According to DFT-PBEsol, tetragonal HfLiNi [I4mm] has a lowest optical phonon frequency at Γ (imaginary shown as negative) of 157.0 1/cm.
According to DFT-PBEsol, rhombohedral RbTlS [R3m] has a lowest optical phonon frequency at Γ (imaginary shown as negative) of 65.10 1/cm, an average electronic part of the relative permittivity of 5.687 and a n_avg (long-wavelength limit, mean over directions) of 2.385.
At the PET-MAD-S 1.6 (machine-learned potential) level, NaAgYInI6 [R3] (-1% biaxial strain in the (0001) plane) shows a lowest optical phonon frequency at Γ (imaginary shown as negative) of 29.65 1/cm.
According to PET-OMat-S (machine-learned potential), monoclinic GaAl3PAs3 [Cm] has a lowest optical phonon frequency at Γ (imaginary shown as negative) of 65.85 1/cm.
At the DFT-r2SCAN level, orthorhombic V2Mn3Al [Cmmm] (uniaxial [100] strain of -0.8%) (remark: doubtful) shows a lowest optical phonon frequency at Γ (imaginary shown as negative) of 138.7 1/cm.
At the DFT (LDA) level, Ba2SrAs2 [P-3m1] (-1.5% biaxial strain in the (0001) plane) shows a lowest optical phonon frequency at Γ (imaginary shown as negative) of 69.16 1/cm.
At the DFT-PBEsol level, 6H-zinc sulphide shows a lowest optical phonon frequency at Γ (imaginary shown as negative) of 42.06 1/cm, an average electronic part of the relative permittivity of 6.078, a n_avg (long-wavelength limit, mean over directions) of 2.465 and a birefringence (ne − no) of 0.009. In experiments on ZnS (phase not stated), the refractive index is 2.3 (at 1000 nm). In experiments on ZnS (sphalerite, F-43m), the electronic permittivity is 5.2. In experiments on ZnS (wurtzite, P63mc), the size of the birefringence is 0.02.
According to DFT (LDA), PbSr3S4 [P4/mmm] (on the lattice of BaSr3S4) has a lowest optical phonon frequency at Γ (imaginary shown as negative) of 40.13 1/cm.
According to PET-MAD-S 1.6 (machine-learned potential), tetragonal Cu2InGaTe4 [I-42m] (biaxial ε∥ = +1%, (001) plane) has a lowest optical phonon frequency at Γ (imaginary shown as negative) of 52.36 1/cm.
According to rev-vdW-DF2, HfSnSe2Te2 [C2/m] (+2% biaxial strain in the (100) plane) has a lowest optical phonon frequency at Γ (imaginary shown as negative) of 30.40 1/cm.
At the DFT-HSE06 level, KRbLaYTe4 [P2/m] (+0.8% biaxial strain in the (001) plane) shows a lowest optical phonon frequency at Γ (imaginary shown as negative) of 47.28 1/cm.
At the DFT-HSE06 level, trigonal SrCd2Bi2 [P-3m1] shows a lowest optical phonon frequency at Γ (imaginary shown as negative) of 35.92 1/cm.
According to vdW-DF2, NaCuS [P63/mmc] has a lowest optical phonon frequency at Γ (imaginary shown as negative) of 45.29 1/cm.
According to DFT-r2SCAN, tetragonal Na2CuNbS4 [I-42m] has a lowest optical phonon frequency at Γ (imaginary shown as negative) of 68.76 1/cm.
At the DFT-PBEsol level, orthorhombic CdHg2S2Se [Cmc2_1] shows a lowest optical phonon frequency at Γ (imaginary shown as negative) of 25.23 1/cm.
At the DFT-PBEsol level, monoclinic V2Pd8NiRu [C2/m] (uniaxial [010] strain of +2.4%) shows a lowest optical phonon frequency at Γ (imaginary shown as negative) of -59.65 1/cm.